First-principles data

DFT-r2SCAN run on WVTa6 in I4/mmm, No. 139 finished: conventional cell volume (Z = 2) = 277.1 Å³